DFT results

| compound | symmetry | case | theory | result |
|---|---|---|---|---|
| Pb3O(BO3)F | Pbcm | - | r2SCAN+rVV10 | elastic stiffness constant C44 15.5 GPa; elastic stiffness constant C55 12.8 GPa; elastic stiffness constant C66 14.1 GPa |
| Ba2P2Se6 (barium hexaselenodiphosphate(IV)) | P21/c | calculated at 600 K | r2SCAN+rVV10 | third-order force as a percentage of the second-order force for classical thermal displacements 24; Γ_4ph as a percentage of Γ_total for heat-carrying phonons 14; off-diagonal contribution to lattice thermal conductivity in percent 28 |
| CeCrSbO6 | P-31c | - | r2SCAN+U shifted to the HSE06 gap | ordinary-ray index of refraction at a wavelength of 589 nm 2.26; refractive index at 589 nm for light polarized along c 2.30 |
| ScAlGe | Cmcm | - | r²SCAN | plasma frequency ωp 4.1 eV; vF,rms 0.59 ×10⁶ m/s; ω_log 21 meV; coupling-weighted RMS phonon energy 24 meV; electron-phonon coupling constant λ times mean square phonon energy 190 meV²; phonon energy at 50% of the integrated e-ph coupling strength λ 23 meV |